Calculated properties

Sc<sub>4</sub>CoGa<sub>12</sub> in No. 229 was studied in DFT-r2SCAN, where its plasma frequency equals 3.74 eV, its √⟨v_F²⟩ equals 6.11 ×10⁵ m/s and its ρλ equals 22.5 ×10⁻¹⁶ Ω m². Co<sub>2</sub>Ni<sub>3</sub>Rh<sub>2</sub> in No. 12 was studied in DFT-r2SCAN, where its plasma frequency equals 4.42 eV, its √⟨v_F²⟩ equals 2.96 ×10⁵ m/s, its ρλ equals 9.54 ×10⁻¹⁶ Ω m², its lowest plasma frequency ω<sub>p</sub> equals 4.34 eV, its largest intraband plasma frequency equals 4.50 eV and its ρλ along the most favorable axis equals 9.12 ×10⁻¹⁶ Ω m². AuZn3Ga in P21 was studied in DFT-r2SCAN, where its plasma frequency equals 6.72 eV, its √⟨v_F²⟩ equals 10.4 ×10⁵ m/s, its ρλ equals 12.0 ×10⁻¹⁶ Ω m², its lowest plasma frequency ω<sub>p</sub> equals 5.89 eV, its largest intraband plasma frequency equals 7.64 eV and its ρλ along the most favorable axis equals 9.41 ×10⁻¹⁶ Ω m². Within r2SCAN+rVV10, InRh<sub>4</sub>Te<sub>8</sub> in No. 216 is found to have a plasma frequency of 1.49 eV, a √⟨v_F²⟩ of 2.15 ×10⁵ m/s and a ρλ of 50.0 ×10⁻¹⁶ Ω m². Y3InO in I4/mmm was studied in DFT-r2SCAN, where its plasma frequency equals 2.14 eV, its √⟨v_F²⟩ equals 2.68 ×10⁵ m/s, its ρλ equals 31.3 ×10⁻¹⁶ Ω m², its lowest plasma frequency ω<sub>p</sub> equals 1.72 eV, its largest intraband plasma frequency equals 2.32 eV and its ρλ along the most favorable axis equals 26.9 ×10⁻¹⁶ Ω m². Sc<sub>4</sub>BBi<sub>2</sub> in No. 139 was studied in DFT-r2SCAN, where its plasma frequency equals 2.20 eV, its √⟨v_F²⟩ equals 2.45 ×10⁵ m/s, its ρλ equals 27.3 ×10⁻¹⁶ Ω m², its lowest plasma frequency ω<sub>p</sub> equals 1.97 eV, its largest intraband plasma frequency equals 2.30 eV and its ρλ along the most favorable axis equals 26.2 ×10⁻¹⁶ Ω m². ScHfZnAl in No. 216 was studied in DFT-r2SCAN, where its plasma frequency equals 2.86 eV, its √⟨v_F²⟩ equals 3.54 ×10⁵ m/s and its ρλ equals 23.9 ×10⁻¹⁶ Ω m². TiNi<sub>4</sub>As<sub>2</sub> in No. 136 was studied in DFT-r2SCAN, where its plasma frequency equals 2.90 eV, its √⟨v_F²⟩ equals 2.43 ×10⁵ m/s, its ρλ equals 15.5 ×10⁻¹⁶ Ω m², its lowest plasma frequency ω<sub>p</sub> equals 2.56 eV, its largest intraband plasma frequency equals 3.47 eV and its ρλ along the most favorable axis equals 11.0 ×10⁻¹⁶ Ω m². Ba2Ag4Bi3Sb in P-4m2 was studied in r2SCAN+rVV10, where its plasma frequency equals 3.97 eV, its √⟨v_F²⟩ equals 7.04 ×10⁵ m/s, its ρλ equals 23.9 ×10⁻¹⁶ Ω m², its lowest plasma frequency ω<sub>p</sub> equals 1.85 eV, its largest intraband plasma frequency equals 4.68 eV and its ρλ along the most favorable axis equals 17.6 ×10⁻¹⁶ Ω m². Within DFT-r2SCAN, YAu<sub>2</sub>Zn in No. 225 is found to have a plasma frequency of 6.93 eV, a √⟨v_F²⟩ of 8.80 ×10⁵ m/s and a ρλ of 9.56 ×10⁻¹⁶ Ω m². Sn<sub>3</sub>PSe<sub>2</sub> in No. 139 was studied in r2SCAN+rVV10, where its plasma frequency equals 4.13 eV, its √⟨v_F²⟩ equals 6.78 ×10⁵ m/s, its ρλ equals 20.9 ×10⁻¹⁶ Ω m², its lowest plasma frequency ω<sub>p</sub> equals 2.42 eV, its largest intraband plasma frequency equals 4.76 eV and its ρλ along the most favorable axis equals 15.9 ×10⁻¹⁶ Ω m². Mg4Ag15In in P4/mmm was studied in DFT-r2SCAN, where its plasma frequency equals 7.33 eV, its √⟨v_F²⟩ equals 11.5 ×10⁵ m/s, its ρλ equals 11.0 ×10⁻¹⁶ Ω m², its lowest plasma frequency ω<sub>p</sub> equals 7.19 eV, its largest intraband plasma frequency equals 7.40 eV and its ρλ along the most favorable axis equals 10.7 ×10⁻¹⁶ Ω m².